First-principles data

We ran r2SCAN meta-GGA on MgIn4Sn4 [I4/mmm] and found that its DOS(E_F) (with SOC) is 0.45 per eV per atom.

When Rb2MgHf2Se6 [C2/m] is calculated with r2SCAN+rVV10, the m_h* (∥ b) is 0.41 m_e, the m_h* along a is 0.48 m_e and the out-of-plane hole effective mass (⊥ ab) is 20 m_e.

We ran PET-MAD-S 1.6 (machine-learned potential) on InSe [No. 139] (-2% isotropic strain within the (110) plane) and found that its elastic strain energy is 8.376 meV atom⁻¹ and its mean biaxial stress (tension positive) is -2.856 GPa.

We ran r2SCAN meta-GGA on LaWO4F [No. 12] and found that its bulk modulus B is 64 GPa.